Calculations on p-type conduction in silver mercury indium sulfide AgHg₂InS₄ (Cm) with HSE06+SOC yield a maximum PF/τ at 300 K of 6.3 ×10¹⁰ W/(m K² s), a maximum PF/τ at 600 K of 19 ×10¹⁰ W/(m K² s) and a maximum PF/τ at 900 K of 32 ×10¹⁰ W/(m K² s).